DFT results

At the MACE-MPA-0 (machine-learned potential) level, TlNaH2O2 [Pm] (remark: doubtful: it relaxed to a cell whose proportions differ from the given one's by over 8%) shows a volume of the unit cell of 103.7 Å³ and a number of atoms in the cell of 6.

At the DFT (PBEsol) level, Fe4InNaO8 [F-43m] (remark: not the ground state) shows a cell volume V (Z = 4) of 637.0 Å³.

According to HSE06 hybrid DFT, AuPtSr4 [P4/mmm] has a unit cell volume (6 atoms) of 216.7 Å³ and a volume per atom of 36.12 Å³.

At the DFT (PBEsol) level, AlNi6 [R-3] shows a unit cell volume (hexagonal axes) of 225.9 Å³ and a number of formula units Z of 3.

According to r²SCAN+rVV10, C14H16F5N3O [P-1] has a volume of the conventional unit cell (Z = 2) of 728.5 Å³.

At the r2SCAN meta-GGA level, FeMnB2 [Pmc2_1] shows a cell volume of 66.48 Å³ and a number of formula units Z of 2.

According to r2SCAN meta-GGA, Cu3PtY4 [Pmm2] has a cell volume of 173.9 Å³ and a number of atoms in the cell of 8.

At the SCAN+rVV10 level, LiTaSe3 [R3c] shows a cell volume V (hexagonal axes) of 652.6 Å³, a number of atoms in the cell of 30 and a volume per atom of 21.75 Å³.